First-principles data

trigonal ordered Cd0.5Zn0.5S (space group P3m1, no. 156); PET-OMat-S (machine-learned potential); volume of the conventional unit cell 184.8 Å³; number of atoms in the cell 8
tetragonal LaPdGe3 (space group I4mm, no. 107); DFT (PBE); cell volume V 207.0 Å³; number of atoms in the cell 10
tetragonal BaAg2Ga2 (space group I4/mmm, no. 139); PBEsol+D3(BJ); volume of the unit cell 216.7 Å³; number of formula units Z 2
tetragonal TiNb2Al (space group P42/mmc, no. 131); hybrid DFT (HSE06); unit cell volume (Z = 2) 135.6 Å³; volume per atom 16.95 Å³
WO3 (space group P4/nmm); DFT (PBE); unit cell volume 114.7 Å³; number of formula units Z 2; volume per atom 14.34 Å³
stibnite antimony sulfide (space group Pnma, no. 62); DFT-LDA; unit-cell volume 455.3 Å³; number of formula units Z 4
cubic RhIn2 (space group Fm-3m, no. 225); hybrid DFT (HSE06); conventional cell volume 252.2 Å³; number of formula units Z 4; volume per atom 21.01 Å³
MnGa (space group Cmcm); SCAN+rVV10; volume of the unit cell (8 atoms) 113.5 Å³
C6H11NO5 (space group P1); r2SCAN+D3(BJ); unit cell volume 182.1 Å³; number of formula units Z 1; volume per atom 7.916 Å³
monoclinic BaSn2O5 (space group C2/c, no. 15); hybrid DFT (HSE06); unit cell volume 1057 Å³; number of formula units Z 8; volume per atom 16.51 Å³
Ag3AuAl (space group Cm); DFT (PBEsol); cell volume V 163.9 Å³; number of atoms in the cell 10
rutile ZnF2 (space group P42/mnm); LDA+U; volume of the conventional unit cell (Z = 2) 66.69 Å³
tetragonal LiAgCl2 (space group P4/mmm, no. 123); PET-OMat-S (machine-learned potential); unit cell volume (Z = 1) 76.02 Å³
hexagonal BaAg2Ga3 (space group P6/mmm, no. 191); DFT (r2SCAN); unit-cell volume 128.5 Å³; number of formula units Z 1
tetragonal LaCu2BiO2S2 (space group P4mm, no. 99); SevenNet-l3i5 (machine-learned potential); cell volume 135.3 Å³; number of formula units Z 1
orthorhombic RbLiSi2O5 (space group Pca21, no. 29); DFT (r2SCAN); conventional cell volume 488.5 Å³; number of formula units Z 4; volume per atom 13.57 Å³